Within r2SCAN+rVV10, RbN2H6Br (C2/c) is found to have an E_hull of 16 meV/atom, an E_coh of 3.26 eV atom⁻¹ and a crystallographic density Dx of 2.51 g/cm^3.

Within r2SCAN+U, a random alloy of Ni0.938Zn0.062O (Fm-3m) is found to have an E_form of -1.25 eV atom⁻¹.

Within DD-r2SCANH with spin-orbit coupling, ZnCd2Te2Se (Cmc21) is found to have a calculated electronic band gap of 1.80 eV.

ScLaP2 (R-3m) was studied in DFT-PBEsol, where its length of lattice vector a equals 3.983 Å, its lattice constant c equals 19.36 Å, its crystallographic density Dx equals 4.602 g/cm^3 and its average distance from each atom to its closest neighbor equals 2.758 Å.

Within DFT-r2SCAN, Sn2In4Mg5 (Pbam) is found to have an intraband plasma frequency of 6.14 eV, an rms Fermi velocity ⟨v_F²⟩^(1/2) of 9.83 ×10⁵ m/s, a figure of merit ρ0λ of 13.7 ×10⁻¹⁶ Ω m², a plasma frequency along the direction where it is lowest of 5.29 eV, a largest intraband plasma frequency of 6.94 eV and a figure of merit ρλ along the optimal transport axis of 11.1 ×10⁻¹⁶ Ω m².

Within DFT-r2SCAN, CuAg2YF8 (P-1) is found to have a calculated electronic band gap of 0.00 eV.

NpCe2K2S6 (C2/m) was studied in r2SCAN+rVV10, where its shear modulus G equals 20.7 GPa, its elastic modulus equals 51.5 GPa, its transverse contraction ratio equals 0.25, its crystallographic density Dx equals 4.01 g/cm^3, its B equals 31.7 GPa and its universal anisotropy index A^U equals 0.94.

amorphous Si0.73Al0.27OxNy (N/(N+O) = 0.62) was studied in r2SCAN+rVV10 (remark: a learned potential made the glass), where its harmonic phonon specific heat at 500 K equals 0.971 J g⁻¹ K⁻¹ and its harmonic phonon specific heat at 600 K equals 1.04 J g⁻¹ K⁻¹.

Within DFT-r2SCAN, a random alloy of Sc0.733Ca0.267Ge (Cmcm) is found to have a mean atomic volume of 20.3 Å^3/atom.

Within r2SCAN+rVV10, amorphous Ge22Se53Te25 (remark: a learned potential made the glass) is found to have a dens. of 4.593 g/cm^3, a Young's modulus E of 15.906 GPa, a mean number of nearest neighbours of 2.450, an avg. bond length of 2.465 Å and an energy of formation of -0.098 eV atom⁻¹.

BiInO3 (Pna21) was studied in DFT-r2SCAN, where its shear modulus G equals 48.2 GPa, its elastic modulus equals 125 GPa, its transverse contraction ratio equals 0.30, its crystallographic density Dx equals 8.73 g/cm^3, its B equals 98.4 GPa and its universal anisotropy index A^U equals 0.64.

Within DFT-r2SCAN, FeTlO2 (P21) is found to have a bulk modulus B0 of 20 GPa.

Within r2SCAN with HSE06 band edges, a Sb atom occupying a Ge lattice site (Sb(Ge)) in ordered Sn0.5Ge0.5O2 (I41md) (growth conditions most conducive to defect formation) (remark: further charges may be stable) is found to have a ΔHf (EF = E_VBM + Eg/2) of -1.17 eV.

Hg4BeSe5 (I-4) was studied in r2SCAN + spin-orbit coupling, where its spin splitting ΔEVB equals 0.00 meV, its linear spin-splitting coefficient for holes equals 0.57 eV Å, its CB spin splitting equals 0.00 meV and its k-linear conduction-band spin-splitting coefficient equals 0.53 eV Å.

Within DFT-r2SCAN, MoNbTi2 (F-43m) is found to have a bare Drude plasma energy of 6.14 eV, an energy of the lowest-lying plasmon of 10.15 eV, a −ε1/ε2 at 633 nm of 0.08, an αs (opaque sample) of 38 %, a T_vis of a 10 nm film of 22 % and an average imaginary part of the interband relative permittivity (800–2500 nm) of 33.

Within r2SCAN+U, RaNi3V2O8(OH)2 (R-3m) is found to have a dNN(O–H) of 0.98 Å, a dNN(V–O) of 1.67 Å, a dNN(Ni–O) of 1.96 Å and a dNN(Ra–O) of 2.89 Å.

I4/mcm Pt3Ge(211) on Fm-3m TiC(100) was studied in r2SCAN+rVV10, where its interfacial work of separation equals 3.03 J m-2, its minimum interfacial distance equals 1.99 Å and its CPD equals 0.644 eV.

Within DFT-r2SCAN, a (001) slab of ordered ZnSn0.5Ge0.5N2 (I-4) (terminated by Sn (out of ZnSn), with 2 N beneath, from the bulk band edges) is found to have a valence band maximum below the vacuum level of 5.35 eV.

C4H14F5InN2 (Ibam) was studied in r2SCAN+rVV10, where its stiffness matrix element C44 equals 17.6 GPa, its stiffness matrix element C55 equals 10.0 GPa and its stiffness matrix element C66 equals 15.7 GPa.

Within r2SCAN+rVV10 and r2SCAN, Pb2CdO2Cl2 (C2/m) is found to have an electron Fröhlich parameter αe of 2.34, an Eb (electron polaron) of 77 meV, a polaron effective mass m*p (electron) of 0.82 m₀, a Frohlich coupling strength for holes of 3.97, a polaron binding energy Ep (holes) of 132 meV and a polaronic hole mass of 3.6 m₀.

MoTi5CrN7 (R3m) (at the lattice parameters of CrTi5HfN7) was studied in DFT-PBEsol, where its average distance from each atom to its closest neighbor equals 2.101 Å and its avg. NN distance at the Mo site (6 neighbors) equals 2.164 Å.

Within r2SCAN+rVV10, K3MgIn3Br8 (R-3m) is found to have a me* (∥ ab) of 1.2 m₀ and a conduction-band effective mass along c of 0.76 m₀.

Within DFT-r2SCAN, In2GeS4 (Pnma) is found to have an E_hull of 43 meV/atom, an E_coh of 3.52 eV atom⁻¹ and a crystallographic density Dx of 4.50 g/cm^3.

A C atom occupying an O lattice site (C(O)) in cubic magnesium dioxide was studied in r2SCAN with HSE06 band edges, where its trap level Et − Ev (+1/+2) equals 0.66 eV, its trap depth Ec − Et (+1/+2) equals 5.70 eV, its trap level Et − Ev (−2/−1) equals 2.35 eV and its trap depth Ec − Et (−2/−1) equals 4.00 eV.